Computed values

r2SCAN with HSE06 band edges gives M'-type TaYO4 (remark: only lower bounds) a p-type pinning level above the valence band edge of 1.12 eV and an n-type Fermi-level limit below the conduction band edge of 0.39 eV.
r2SCAN with HSE06 band edges gives Cu2S (P43212) a p-type pinning level above the valence band edge of -0.18 eV and an n-type Fermi-level limit below the conduction band edge of 0.62 eV.
r2SCAN with HSE06 band edges gives Th2O9P2 (Cmce) (remark: only lower bounds) a p-type pinning level above the valence band edge of 1.32 eV and an n-type Fermi-level limit below the conduction band edge of 1.33 eV.
r2SCAN with HSE06 band edges predicts that CuZnGaSe3 (Cm) has a p-type pinning level above the valence band edge of -0.07 eV and an n-type Fermi-level limit below the conduction band edge of 0.32 eV.
r2SCAN+rVV10 with HSE06 band edges gives InTe (R-3m) a p-type pinning level above the valence band edge of -0.80 eV.
r2SCAN with HSE06 band edges gives Sr3GeO5 (P4/ncc) (remark: only lower bounds) a p-type pinning level above the valence band edge of 0.86 eV and an n-type Fermi-level limit below the conduction band edge of 0.74 eV.
r2SCAN with HSE06 band edges gives V2CaO6 (C2/m) (remark: only lower bounds) a p-type pinning level above the valence band edge of 1.99 eV and an n-type Fermi-level limit below the conduction band edge of 0.38 eV.
r2SCAN with HSE06 band edges gives SrAs2O6 (P-31m) a p-type pinning level above the valence band edge of 1.55 eV and an n-type Fermi-level limit below the conduction band edge of 0.85 eV.
r2SCAN with HSE06 band edges predicts that Li2O2 (P-62m) (remark: only lower bounds) has a p-type pinning level above the valence band edge of -0.58 eV.
r2SCAN with HSE06 band edges predicts that 3R β-CuSCN has a p-type pinning level above the valence band edge of -0.60 eV and an n-type Fermi-level limit below the conduction band edge of 2.21 eV.